DFT results

Compound  Space group  Functional  Remark  Result
Cs$_5$As$_2$Br$_2$  Cmce, #64  r2SCAN+rVV10  -  hull distance 18 meV/atom; cohesive energy (E$_{coh}$) 2.67 eV atom⁻¹; density ρ 4.22 g/cm3
KNdS$_2$  R$\bar{3}$m, #166  r2SCAN+rVV10  4f levels left out  hull distance 0.0 meV/atom; density ρ 3.74 g/cm3